formula	space group	system	functional	remark	result
magnesium aluminum sulfide Mg2Al2S5	P-3m1	p-type conduction	HSE06 + SOC	-	Seebeck coefficient at 900 K and a carrier concentration of 1e+18 cm⁻³ 734 μV K⁻¹; Seebeck coefficient at 900 K and a carrier concentration of 1e+19 cm⁻³ 536 μV K⁻¹; Seebeck coefficient at 900 K and a carrier concentration of 1e+20 cm⁻³ 338 μV K⁻¹; Seebeck coefficient at 900 K and a carrier concentration of 1e+21 cm⁻³ 142 μV K⁻¹
In7RhGeO8	F-43m	p-type conduction	HSE06 + SOC	-	Seebeck coefficient at 900 K and a carrier concentration of 1e+18 cm⁻³ 878 μV K⁻¹; Seebeck coefficient at 900 K and a carrier concentration of 1e+19 cm⁻³ 681 μV K⁻¹; Seebeck coefficient at 900 K and a carrier concentration of 1e+20 cm⁻³ 482 μV K⁻¹; Seebeck coefficient at 900 K and a carrier concentration of 1e+21 cm⁻³ 281 μV K⁻¹
Cd(H2PO3)2·H2O	P-1	n-type carriers	HSE06 + SOC	-	Seebeck coefficient at 900 K and a carrier concentration of 1e+18 cm⁻³ -706 μV K⁻¹; Seebeck coefficient at 900 K and a carrier concentration of 1e+19 cm⁻³ -508 μV K⁻¹; Seebeck coefficient at 900 K and a carrier concentration of 1e+20 cm⁻³ -309 μV K⁻¹; Seebeck coefficient at 900 K and a carrier concentration of 1e+21 cm⁻³ -112 μV K⁻¹
strontium aluminum antimonide SrAl2Sb2	R-3m	n-type carriers	r2SCAN + SOC	The undoped crystal's own electrons and holes change the coefficient by 10 μV/K or more up to 10¹⁹ per cm³ at 300 K, up to 10¹⁹ at 600 K and up to 10²⁰ at 900 K, and the second set's often at heavier doping and lower temperature too. Those values hang on the gap, and on giving electrons and holes the same relaxation time. r2SCAN usually makes a gap too narrow. HSE06 gives these bands a gap of 0.29 eV	Seebeck coefficient at 900 K and a carrier concentration of 1e+18 cm⁻³ -59 μV K⁻¹; Seebeck coefficient at 900 K and a carrier concentration of 1e+19 cm⁻³ -104 μV K⁻¹; Seebeck coefficient at 900 K and a carrier concentration of 1e+20 cm⁻³ -218 μV K⁻¹; Seebeck coefficient at 900 K and a carrier concentration of 1e+21 cm⁻³ -88 μV K⁻¹
strontium platinum arsenide SrPt4As6	C2/c	n-type carriers	r2SCAN + SOC	The undoped crystal's own electrons and holes change the coefficient by 10 μV/K or more up to 10¹⁹ per cm³ at 600 K and up to 10¹⁹ at 900 K, and the second set's often at heavier doping and lower temperature too. Those values hang on the gap, and on giving electrons and holes the same relaxation time. r2SCAN usually makes a gap too narrow. HSE06 gives these bands a gap of 0.49 eV	Seebeck coefficient at 900 K and a carrier concentration of 1e+18 cm⁻³ -71 μV K⁻¹; Seebeck coefficient at 900 K and a carrier concentration of 1e+19 cm⁻³ -141 μV K⁻¹; Seebeck coefficient at 900 K and a carrier concentration of 1e+20 cm⁻³ -181 μV K⁻¹; Seebeck coefficient at 900 K and a carrier concentration of 1e+21 cm⁻³ -59 μV K⁻¹
calcium copper zinc arsenide Ca3Cu2Zn2As4	P-3m1	n-type carriers	r2SCAN + SOC	The undoped crystal's own electrons and holes change the coefficient by 10 μV/K or more up to 10¹⁸ per cm³ at 300 K, up to 10¹⁹ at 600 K and up to 10²⁰ at 900 K, and the second set's often at heavier doping and lower temperature too. Those values, of which some even have their sign reversed, hang on the gap, and on giving electrons and holes the same relaxation time. r2SCAN usually makes a gap too narrow. HSE06 gives these bands a gap of 0.61 eV	Seebeck coefficient at 900 K and a carrier concentration of 1e+18 cm⁻³ 22 μV K⁻¹; Seebeck coefficient at 900 K and a carrier concentration of 1e+19 cm⁻³ -28 μV K⁻¹; Seebeck coefficient at 900 K and a carrier concentration of 1e+20 cm⁻³ -234 μV K⁻¹; Seebeck coefficient at 900 K and a carrier concentration of 1e+21 cm⁻³ -145 μV K⁻¹
Be2Ge2As3P	C2	holes	HSE06 + SOC	-	Seebeck coefficient at 900 K and a carrier concentration of 1e+18 cm⁻³ 612 μV K⁻¹; Seebeck coefficient at 900 K and a carrier concentration of 1e+19 cm⁻³ 416 μV K⁻¹; Seebeck coefficient at 900 K and a carrier concentration of 1e+20 cm⁻³ 234 μV K⁻¹; Seebeck coefficient at 900 K and a carrier concentration of 1e+21 cm⁻³ 97 μV K⁻¹
thallium pyrovanadate	P-3m1	p-type conduction	HSE06 + SOC	-	Seebeck coefficient at 900 K and a carrier concentration of 1e+18 cm⁻³ 600 μV K⁻¹; Seebeck coefficient at 900 K and a carrier concentration of 1e+19 cm⁻³ 403 μV K⁻¹; Seebeck coefficient at 900 K and a carrier concentration of 1e+20 cm⁻³ 217 μV K⁻¹; Seebeck coefficient at 900 K and a carrier concentration of 1e+21 cm⁻³ 89 μV K⁻¹
CaGa2Se2S2	Cccm	p-type conduction	HSE06 + SOC	-	Seebeck coefficient at 900 K and a carrier concentration of 1e+18 cm⁻³ 679 μV K⁻¹; Seebeck coefficient at 900 K and a carrier concentration of 1e+19 cm⁻³ 481 μV K⁻¹; Seebeck coefficient at 900 K and a carrier concentration of 1e+20 cm⁻³ 286 μV K⁻¹; Seebeck coefficient at 900 K and a carrier concentration of 1e+21 cm⁻³ 118 μV K⁻¹
yttrium bismuth indium oxide YBi2InO6	P21/c	n-type carriers	r2SCAN + SOC	-	Seebeck coefficient at 900 K and a carrier concentration of 1e+18 cm⁻³ -743 μV K⁻¹; Seebeck coefficient at 900 K and a carrier concentration of 1e+19 cm⁻³ -545 μV K⁻¹; Seebeck coefficient at 900 K and a carrier concentration of 1e+20 cm⁻³ -347 μV K⁻¹; Seebeck coefficient at 900 K and a carrier concentration of 1e+21 cm⁻³ -158 μV K⁻¹
SrAs2O6	P63/mcm	n-type carriers	HSE06 + SOC	-	Seebeck coefficient at 900 K and a carrier concentration of 1e+18 cm⁻³ -542 μV K⁻¹; Seebeck coefficient at 900 K and a carrier concentration of 1e+19 cm⁻³ -346 μV K⁻¹; Seebeck coefficient at 900 K and a carrier concentration of 1e+20 cm⁻³ -164 μV K⁻¹
calcium molybdenum nitride CaMoN3	C2/m	p-type conduction	HSE06 + SOC	-	Seebeck coefficient at 900 K and a carrier concentration of 1e+18 cm⁻³ 827 μV K⁻¹; Seebeck coefficient at 900 K and a carrier concentration of 1e+19 cm⁻³ 631 μV K⁻¹; Seebeck coefficient at 900 K and a carrier concentration of 1e+20 cm⁻³ 432 μV K⁻¹; Seebeck coefficient at 900 K and a carrier concentration of 1e+21 cm⁻³ 229 μV K⁻¹
AgAlGeTe4	I-4	p-type conduction	r2SCAN + SOC	The undoped crystal's own electrons and holes change the coefficient by 10 μV/K or more up to 10¹⁸ per cm³ at 600 K and up to 10¹⁹ at 900 K, and the second set's often at heavier doping and lower temperature too. Those values hang on the gap, and on giving electrons and holes the same relaxation time. r2SCAN usually makes a gap too narrow. HSE06 gives these bands a gap of 0.88 eV	Seebeck coefficient at 900 K and a carrier concentration of 1e+18 cm⁻³ 56 μV K⁻¹; Seebeck coefficient at 900 K and a carrier concentration of 1e+19 cm⁻³ 365 μV K⁻¹; Seebeck coefficient at 900 K and a carrier concentration of 1e+20 cm⁻³ 256 μV K⁻¹; Seebeck coefficient at 900 K and a carrier concentration of 1e+21 cm⁻³ 122 μV K⁻¹
cubic strontium stannate	-	p-type conduction	r2SCAN + SOC	-	Seebeck coefficient at 900 K and a carrier concentration of 1e+18 cm⁻³ 842 μV K⁻¹; Seebeck coefficient at 900 K and a carrier concentration of 1e+19 cm⁻³ 644 μV K⁻¹; Seebeck coefficient at 900 K and a carrier concentration of 1e+20 cm⁻³ 446 μV K⁻¹; Seebeck coefficient at 900 K and a carrier concentration of 1e+21 cm⁻³ 249 μV K⁻¹
gold aluminum selenide AuAlSe2	P42/m	n-type carriers	r2SCAN + SOC	-	Seebeck coefficient at 900 K and a carrier concentration of 1e+18 cm⁻³ -722 μV K⁻¹; Seebeck coefficient at 900 K and a carrier concentration of 1e+19 cm⁻³ -524 μV K⁻¹; Seebeck coefficient at 900 K and a carrier concentration of 1e+20 cm⁻³ -328 μV K⁻¹; Seebeck coefficient at 900 K and a carrier concentration of 1e+21 cm⁻³ -147 μV K⁻¹
yttrium scandate	R-3	n-type carriers	HSE06 + SOC	-	Seebeck coefficient at 900 K and a carrier concentration of 1e+18 cm⁻³ -838 μV K⁻¹; Seebeck coefficient at 900 K and a carrier concentration of 1e+19 cm⁻³ -640 μV K⁻¹; Seebeck coefficient at 900 K and a carrier concentration of 1e+20 cm⁻³ -442 μV K⁻¹; Seebeck coefficient at 900 K and a carrier concentration of 1e+21 cm⁻³ -248 μV K⁻¹